First-principles data

Compound & Symmetry & Case & Theory & Remark & Result \\
\hline
Li₁₀B₁₄O₂₅Cl₂ & F23 & valence-band holes & r2SCAN with spin–orbit coupling & The holes are so heavy that they may hop rather than move in bands, which the calculation assumes & thermoelectric power at 300 K and a carrier density of 1e+18 cm⁻³ 824 μV/K; thermoelectric power at 300 K and a carrier density of 1e+19 cm⁻³ 626 μV/K; thermoelectric power at 300 K and a carrier density of 1e+20 cm⁻³ 427 μV/K; thermoelectric power at 300 K and a carrier density of 1e+21 cm⁻³ 228 μV/K \\
BaAu2F8 & I-4 & electrons & r2SCAN with spin–orbit coupling & The electrons are so heavy that they may hop rather than move in bands, which the calculation assumes & thermoelectric power at 300 K and a carrier density of 1e+18 cm⁻³ -753 μV/K; thermoelectric power at 300 K and a carrier density of 1e+19 cm⁻³ -555 μV/K; thermoelectric power at 300 K and a carrier density of 1e+20 cm⁻³ -357 μV/K; thermoelectric power at 300 K and a carrier density of 1e+21 cm⁻³ -162 μV/K \\
BaBi2O5 & Cmcm & electrons & r2SCAN with spin–orbit coupling & The undoped crystal's own electrons and holes change the coefficient by 10 μV/K or more up to 10²⁰ per cm³ at 300 K, up to 10²⁰ at 600 K and up to 10²¹ at 900 K, and the second set's often at heavier doping and lower temperature too. Those values hang on the overlap, and on giving electrons and holes the same relaxation time. r2SCAN can close a real gap. HSE06 gives these bands no gap & thermoelectric power at 300 K and a carrier density of 1e+18 cm⁻³ -11 μV/K; thermoelectric power at 300 K and a carrier density of 1e+19 cm⁻³ -21 μV/K; thermoelectric power at 300 K and a carrier density of 1e+20 cm⁻³ -70 μV/K; thermoelectric power at 300 K and a carrier density of 1e+21 cm⁻³ -23 μV/K \\
SnP₃ & R3̄m & CB electrons & HSE06 with spin–orbit coupling & - & thermoelectric power at 300 K and a carrier density of 1e+18 cm⁻³ 2 μV/K; thermoelectric power at 300 K and a carrier density of 1e+19 cm⁻³ 2 μV/K; thermoelectric power at 300 K and a carrier density of 1e+20 cm⁻³ 3 μV/K; thermoelectric power at 300 K and a carrier density of 1e+21 cm⁻³ 4 μV/K \\
Ti₂Pt₂InSb & I4̄2d & CB electrons & r2SCAN with spin–orbit coupling & The undoped crystal's own electrons and holes change the coefficient by 10 μV/K or more up to 10¹⁸ per cm³ at 600 K and up to 10¹⁹ at 900 K, and the second set's often at heavier doping and lower temperature too. Those values, of which some even have their sign reversed, hang on the gap, and on giving electrons and holes the same relaxation time & thermoelectric power at 300 K and a carrier density of 1e+18 cm⁻³ -610 μV/K; thermoelectric power at 300 K and a carrier density of 1e+19 cm⁻³ -415 μV/K; thermoelectric power at 300 K and a carrier density of 1e+20 cm⁻³ -240 μV/K; thermoelectric power at 300 K and a carrier density of 1e+21 cm⁻³ -108 μV/K \\
PbNb₃S₆ & P6₃/mcm & valence-band holes & r2SCAN with spin–orbit coupling & The undoped crystal's own electrons and holes change the coefficient by 10 μV/K or more up to 10²¹ per cm³ at 300 K, up to 10²¹ at 600 K and up to 10²¹ at 900 K, and the second set's often at heavier doping and lower temperature too. Those values hang on the overlap, and on giving electrons and holes the same relaxation time. r2SCAN can close a real gap. HSE06 gives these bands no gap & thermoelectric power at 300 K and a carrier density of 1e+18 cm⁻³ 15 μV/K; thermoelectric power at 300 K and a carrier density of 1e+19 cm⁻³ 14 μV/K; thermoelectric power at 300 K and a carrier density of 1e+20 cm⁻³ 14 μV/K; thermoelectric power at 300 K and a carrier density of 1e+21 cm⁻³ 11 μV/K \\
Ge₃TeSe₂ & P3m1 & valence-band holes & HSE06 with spin–orbit coupling & - & thermoelectric power at 300 K and a carrier density of 1e+18 cm⁻³ 469 μV/K; thermoelectric power at 300 K and a carrier density of 1e+19 cm⁻³ 273 μV/K; thermoelectric power at 300 K and a carrier density of 1e+20 cm⁻³ 94 μV/K; thermoelectric power at 300 K and a carrier density of 1e+21 cm⁻³ 43 μV/K \\
CdO & P6₃mc & valence-band holes & r2SCAN with spin–orbit coupling & The undoped crystal's own electrons and holes change the coefficient by 10 μV/K or more up to 10¹⁹ per cm³ at 300 K, up to 10²⁰ at 600 K and up to 10²⁰ at 900 K, and the second set's often at heavier doping and lower temperature too. Those values, of which some even have their sign reversed, hang on the gap, and on giving electrons and holes the same relaxation time. r2SCAN usually makes a gap too narrow & thermoelectric power at 300 K and a carrier density of 1e+18 cm⁻³ -117 μV/K; thermoelectric power at 300 K and a carrier density of 1e+19 cm⁻³ 282 μV/K; thermoelectric power at 300 K and a carrier density of 1e+20 cm⁻³ 242 μV/K; thermoelectric power at 300 K and a carrier density of 1e+21 cm⁻³ 100 μV/K \\
NaSb & P21/c & holes & HSE06 with spin–orbit coupling & - & thermoelectric power at 300 K and a carrier density of 1e+18 cm⁻³ 546 μV/K; thermoelectric power at 300 K and a carrier density of 1e+19 cm⁻³ 349 μV/K; thermoelectric power at 300 K and a carrier density of 1e+20 cm⁻³ 170 μV/K; thermoelectric power at 300 K and a carrier density of 1e+21 cm⁻³ 64 μV/K \\
KGaH₄ & Pnma & valence-band holes & HSE06 with spin–orbit coupling & - & thermoelectric power at 300 K and a carrier density of 1e+18 cm⁻³ 669 μV/K; thermoelectric power at 300 K and a carrier density of 1e+19 cm⁻³ 471 μV/K; thermoelectric power at 300 K and a carrier density of 1e+20 cm⁻³ 278 μV/K; thermoelectric power at 300 K and a carrier density of 1e+21 cm⁻³ 112 μV/K \\
La₂Ta₂O₇F₂ & C2/m & valence-band holes & r2SCAN with spin–orbit coupling & - & thermoelectric power at 300 K and a carrier density of 1e+18 cm⁻³ 690 μV/K; thermoelectric power at 300 K and a carrier density of 1e+19 cm⁻³ 492 μV/K; thermoelectric power at 300 K and a carrier density of 1e+20 cm⁻³ 293 μV/K; thermoelectric power at 300 K and a carrier density of 1e+21 cm⁻³ 95 μV/K \\
AgTiF₅ & Immm & CB electrons & HSE06 with spin–orbit coupling & - & thermoelectric power at 300 K and a carrier density of 1e+18 cm⁻³ -709 μV/K; thermoelectric power at 300 K and a carrier density of 1e+19 cm⁻³ -511 μV/K; thermoelectric power at 300 K and a carrier density of 1e+20 cm⁻³ -313 μV/K; thermoelectric power at 300 K and a carrier density of 1e+21 cm⁻³ -122 μV/K \\
Lu₃TaO₇ & C222₁ & CB electrons & r2SCAN with spin–orbit coupling & - & thermoelectric power at 300 K and a carrier density of 1e+18 cm⁻³ -602 μV/K; thermoelectric power at 300 K and a carrier density of 1e+19 cm⁻³ -406 μV/K; thermoelectric power at 300 K and a carrier density of 1e+20 cm⁻³ -224 μV/K; thermoelectric power at 300 K and a carrier density of 1e+21 cm⁻³ -98 μV/K \\
orthorhombic LaInO3 & Pnma & electrons & HSE06 with spin–orbit coupling & - & thermoelectric power at 300 K and a carrier density of 1e+18 cm⁻³ -386 μV/K; thermoelectric power at 300 K and a carrier density of 1e+19 cm⁻³ -197 μV/K; thermoelectric power at 300 K and a carrier density of 1e+20 cm⁻³ -61 μV/K \\
Sr₄Sn₄O₁₁ & Pm & valence-band holes & r2SCAN with spin–orbit coupling & The undoped crystal's own electrons and holes change the coefficient by 10 μV/K or more up to 10¹⁹ per cm³ at 600 K and up to 10²⁰ at 900 K, and the second set's often at heavier doping and lower temperature too. Those values, of which some even have their sign reversed, hang on the gap, and on giving electrons and holes the same relaxation time. r2SCAN usually makes a gap too narrow. HSE06 gives these bands a gap of 0.64 eV & thermoelectric power at 300 K and a carrier density of 1e+18 cm⁻³ 526 μV/K; thermoelectric power at 300 K and a carrier density of 1e+19 cm⁻³ 339 μV/K; thermoelectric power at 300 K and a carrier density of 1e+20 cm⁻³ 160 μV/K; thermoelectric power at 300 K and a carrier density of 1e+21 cm⁻³ 34 μV/K \\
RbTbS2 & R-3m & holes & HSE06 hybrid DFT & - & thermoelectric power at 300 K and a carrier density of 1e+18 cm⁻³ 564 μV/K; thermoelectric power at 300 K and a carrier density of 1e+19 cm⁻³ 367 μV/K; thermoelectric power at 300 K and a carrier density of 1e+20 cm⁻³ 181 μV/K; thermoelectric power at 300 K and a carrier density of 1e+21 cm⁻³ 41 μV/K \\
InAl₂N₃ & Cc & valence-band holes & HSE06 with spin–orbit coupling & - & thermoelectric power at 300 K and a carrier density of 1e+18 cm⁻³ 654 μV/K; thermoelectric power at 300 K and a carrier density of 1e+19 cm⁻³ 456 μV/K; thermoelectric power at 300 K and a carrier density of 1e+20 cm⁻³ 263 μV/K; thermoelectric power at 300 K and a carrier density of 1e+21 cm⁻³ 97 μV/K \\
Zn₂SnO₄ & Cmmm & CB electrons & r2SCAN with spin–orbit coupling & - & thermoelectric power at 300 K and a carrier density of 1e+18 cm⁻³ -293 μV/K; thermoelectric power at 300 K and a carrier density of 1e+19 cm⁻³ -121 μV/K; thermoelectric power at 300 K and a carrier density of 1e+20 cm⁻³ -32 μV/K \\
CaIn₂S₄ & Cccm & valence-band holes & HSE06 with spin–orbit coupling & - & thermoelectric power at 300 K and a carrier density of 1e+18 cm⁻³ 568 μV/K; thermoelectric power at 300 K and a carrier density of 1e+19 cm⁻³ 373 μV/K; thermoelectric power at 300 K and a carrier density of 1e+20 cm⁻³ 195 μV/K; thermoelectric power at 300 K and a carrier density of 1e+21 cm⁻³ 56 μV/K \\
MgBeTe₂ & Pmn2₁ & CB electrons & r2SCAN with spin–orbit coupling & - & thermoelectric power at 300 K and a carrier density of 1e+18 cm⁻³ -381 μV/K; thermoelectric power at 300 K and a carrier density of 1e+19 cm⁻³ -195 μV/K; thermoelectric power at 300 K and a carrier density of 1e+20 cm⁻³ -86 μV/K; thermoelectric power at 300 K and a carrier density of 1e+21 cm⁻³ -30 μV/K \\
hexagonal Li₂O₂ & - & CB electrons & r2SCAN with spin–orbit coupling & - & thermoelectric power at 300 K and a carrier density of 1e+18 cm⁻³ -534 μV/K; thermoelectric power at 300 K and a carrier density of 1e+19 cm⁻³ -337 μV/K; thermoelectric power at 300 K and a carrier density of 1e+20 cm⁻³ -156 μV/K; thermoelectric power at 300 K and a carrier density of 1e+21 cm⁻³ -46 μV/K \\
Sc2SiS & R-3m & electrons & r2SCAN with spin–orbit coupling & The undoped crystal's own electrons and holes change the coefficient by 10 μV/K or more up to 10²¹ per cm³ at 300 K, up to 10²¹ at 600 K and up to 10²¹ at 900 K, and the second set's often at heavier doping and lower temperature too. Those values hang on the overlap, and on giving electrons and holes the same relaxation time. r2SCAN can close a real gap. HSE06 gives these bands no gap & thermoelectric power at 300 K and a carrier density of 1e+18 cm⁻³ -5 μV/K; thermoelectric power at 300 K and a carrier density of 1e+19 cm⁻³ -5 μV/K; thermoelectric power at 300 K and a carrier density of 1e+20 cm⁻³ -5 μV/K; thermoelectric power at 300 K and a carrier density of 1e+21 cm⁻³ -7 μV/K \\
defect chalcopyrite CdGa₂Se₄ & I4̄ & valence-band holes & r2SCAN with spin–orbit coupling & - & thermoelectric power at 300 K and a carrier density of 1e+18 cm⁻³ 508 μV/K; thermoelectric power at 300 K and a carrier density of 1e+19 cm⁻³ 321 μV/K; thermoelectric power at 300 K and a carrier density of 1e+20 cm⁻³ 175 μV/K; thermoelectric power at 300 K and a carrier density of 1e+21 cm⁻³ 70 μV/K \\
Al₂Te₅ & C2/m & CB electrons & r2SCAN with spin–orbit coupling & The undoped crystal's own electrons and holes change the coefficient by 10 μV/K or more up to 10¹⁸ per cm³ at 900 K, and the second set's often at heavier doping and lower temperature too. Those values hang on the gap, and on giving electrons and holes the same relaxation time. r2SCAN usually makes a gap too narrow. HSE06 gives these bands a gap of 1.38 eV & thermoelectric power at 300 K and a carrier density of 1e+18 cm⁻³ -440 μV/K; thermoelectric power at 300 K and a carrier density of 1e+19 cm⁻³ -247 μV/K; thermoelectric power at 300 K and a carrier density of 1e+20 cm⁻³ -94 μV/K; thermoelectric power at 300 K and a carrier density of 1e+21 cm⁻³ -44 μV/K \\
BaSrGe & Pnma & valence-band holes & HSE06 with spin–orbit coupling & - & thermoelectric power at 300 K and a carrier density of 1e+18 cm⁻³ 393 μV/K; thermoelectric power at 300 K and a carrier density of 1e+19 cm⁻³ 204 μV/K; thermoelectric power at 300 K and a carrier density of 1e+20 cm⁻³ 65 μV/K \\
Ag6Te2Se & C2/m & holes & r2SCAN with spin–orbit coupling & The undoped crystal's own electrons and holes change the coefficient by 10 μV/K or more up to 10¹⁹ per cm³ at 300 K, up to 10²⁰ at 600 K and up to 10²⁰ at 900 K, and the second set's often at heavier doping and lower temperature too. Those values, of which some even have their sign reversed, hang on the gap, and on giving electrons and holes the same relaxation time. r2SCAN usually makes a gap too narrow. HSE06 gives these bands a gap of 0.07 eV & thermoelectric power at 300 K and a carrier density of 1e+18 cm⁻³ -13 μV/K; thermoelectric power at 300 K and a carrier density of 1e+19 cm⁻³ 205 μV/K; thermoelectric power at 300 K and a carrier density of 1e+20 cm⁻³ 110 μV/K; thermoelectric power at 300 K and a carrier density of 1e+21 cm⁻³ 36 μV/K \\
Sn₆SiO₈ & F4̄3m & valence-band holes & HSE06 with spin–orbit coupling & - & thermoelectric power at 300 K and a carrier density of 1e+18 cm⁻³ 692 μV/K; thermoelectric power at 300 K and a carrier density of 1e+19 cm⁻³ 493 μV/K; thermoelectric power at 300 K and a carrier density of 1e+20 cm⁻³ 295 μV/K; thermoelectric power at 300 K and a carrier density of 1e+21 cm⁻³ 101 μV/K \\
LaCuOTe & P4/nmm & CB electrons & HSE06 with spin–orbit coupling & - & thermoelectric power at 300 K and a carrier density of 1e+18 cm⁻³ -406 μV/K; thermoelectric power at 300 K and a carrier density of 1e+19 cm⁻³ -216 μV/K; thermoelectric power at 300 K and a carrier density of 1e+20 cm⁻³ -116 μV/K; thermoelectric power at 300 K and a carrier density of 1e+21 cm⁻³ -80 μV/K \\
RbNaTiO3 & C2/c & holes & HSE06 with spin–orbit coupling & - & thermoelectric power at 300 K and a carrier density of 1e+18 cm⁻³ 734 μV/K; thermoelectric power at 300 K and a carrier density of 1e+19 cm⁻³ 536 μV/K; thermoelectric power at 300 K and a carrier density of 1e+20 cm⁻³ 341 μV/K; thermoelectric power at 300 K and a carrier density of 1e+21 cm⁻³ 164 μV/K \\
LiSr2ReO6 & I4/m & electrons & HSE06 with spin–orbit coupling & - & thermoelectric power at 300 K and a carrier density of 1e+18 cm⁻³ -600 μV/K; thermoelectric power at 300 K and a carrier density of 1e+19 cm⁻³ -403 μV/K; thermoelectric power at 300 K and a carrier density of 1e+20 cm⁻³ -215 μV/K; thermoelectric power at 300 K and a carrier density of 1e+21 cm⁻³ -82 μV/K \\
BiP₃O₉ & C222₁ & CB electrons & r2SCAN with spin–orbit coupling & - & thermoelectric power at 300 K and a carrier density of 1e+18 cm⁻³ -673 μV/K; thermoelectric power at 300 K and a carrier density of 1e+19 cm⁻³ -475 μV/K; thermoelectric power at 300 K and a carrier density of 1e+20 cm⁻³ -279 μV/K; thermoelectric power at 300 K and a carrier density of 1e+21 cm⁻³ -105 μV/K \\
Nd(OH)₂Cl & P2₁/m & valence-band holes & HSE06 hybrid DFT & - & thermoelectric power at 300 K and a carrier density of 1e+18 cm⁻³ 607 μV/K; thermoelectric power at 300 K and a carrier density of 1e+19 cm⁻³ 412 μV/K; thermoelectric power at 300 K and a carrier density of 1e+20 cm⁻³ 234 μV/K; thermoelectric power at 300 K and a carrier density of 1e+21 cm⁻³ 106 μV/K \\